We ran r2SCAN+D3(BJ) on orthorhombic Sb2Se3 [Pnma] and found that its conventional cell volume (Z = 4) is 551.3 Å³.
We ran PET-MAD-S 1.6 (machine-learned potential) on Mg2SeTe [I-42d] and found that its conventional cell volume is 477.3 Å³ and its number of formula units Z is 4.
We ran r2SCAN+U on Co8InB15O32 [P1] and found that its conventional cell volume (56 atoms) is 458.6 Å³.
When Cs4RbCuO2Te [P4/mmm] is calculated with mBEEF, the conventional cell volume (Z = 1) is 343.8 Å³.
When PbNi3O6 [C2/m] is calculated with DFT-r2SCAN, the conventional cell volume is 245.2 Å³ and the number of formula units Z is 2.
We ran r2SCAN+rVV10 on B2 LuPd and found that its conventional cell volume (Z = 1) is 39.26 Å³.
We ran DFT-r2SCAN on BaZn(CO3)2 [R-3] and found that its conventional cell volume (hexagonal axes) is 372.0 Å³ and its number of formula units Z is 3.
We ran DFT-PBEsol on NaLiMnBr2Cl2 [Pm] and found that its conventional cell volume is 327.4 Å³ and its number of atoms in the cell is 14.
When In2Cr3O8 [C2] is calculated with DFT-HSE06, the conventional cell volume (Z = 2) is 288.1 Å³.
We ran r2SCAN+rVV10 on WCr [Imma] and found that its conventional cell volume (Z = 4) is 109.1 Å³.
When Y2SiTe [C2/m] is calculated with DFT-PBEsol, the conventional cell volume (8 atoms) is 208.6 Å³.
We ran CHGNet 0.3.0 (machine-learned potential) on MnScBiFeO6 [R3] and found that its conventional cell volume (hexagonal axes) is 359.5 Å³ and its number of atoms in the cell is 30.